First-principles data

At the r2SCAN meta-GGA level, cubic Ca3LaO4 (I4132, No. 214) shows a unit cell volume of 940.8 Å³ and a number of formula units Z of 8.
According to DFT (PBEsol), RhAgIr6 (P4/mmm) has a cell volume V of 114.0 Å³, a number of formula units Z of 1 and a volume per atom of 14.25 Å³.
At the optB86b-vdW level, rhombohedral erbium iodide (R-3, No. 148) shows a cell volume (hexagonal axes) of 980.2 Å³ and a number of atoms in the cell of 24.
According to PET-OMat-S (machine-learned potential), trigonal FGaK2O2 (P-3m1, No. 164) has a unit cell volume of 85.14 Å³ and a number of atoms in the cell of 6.
At the rev-vdW-DF2 level, YPtSb (F-43m) shows a volume of the unit cell of 285.1 Å³ and a number of formula units Z of 4.
According to HSE06 hybrid DFT, KNaSO4 (P3m1) has a volume of the unit cell (Z = 2) of 199.2 Å³.
According to DFT (PBEsol), orthorhombic Al3Hf2Zr (Cmmm, No. 65) has a cell volume V (12 atoms) of 221.3 Å³ and a volume per atom of 18.44 Å³.
At the DFT-LDA level, orthorhombic Ni2ScSi2 (Fmmm, No. 69) shows a unit cell volume of 263.4 Å³ and a number of formula units Z of 4.